{"formula": "Sr2Ir2Ga", "sg": "C2/c", "xc": "r2SCAN", "mean interband ε2 from 800 to 2500 nm": 21}
{"formula": "TaCoIr2", "sg": "P4/mmm", "xc": "r2SCAN", "mean interband ε2 from 800 to 2500 nm": 40}